Fe(110)/bismite-structured Bi2O3(010) interface | r2SCAN+rVV10 | vertical distance across the interface 1.29 Å
Pd5Si2 (space group C2/c), at 2 GPa | r²SCAN | longest center-to-vertex distance in the Si coordination polyhedron 2.692 Å | dilatation ΔV/V -1.182 %
Hf2Ge (space group No. 140), Au substitutional on Hf (Au(Hf)), 1 in 16 | OFR2 (remark: doubtful: it includes the strain energy of another functional's geometry) | substitution energy 2.0 eV
Pt3FeCa2Ge4 (space group No. 115) | r²SCAN (remark: metallic, and in good metals electrons carry most of the heat) | K/G 3.60 | longitudinal elastic wave velocity (vl) 4.09 km/s | shear sound velocity 1.84 km/s | vm 2.08 km/s | Debye temperature (ΘD) 234 K | minimum lattice thermal conductivity κ_min 0.62 W/(m K)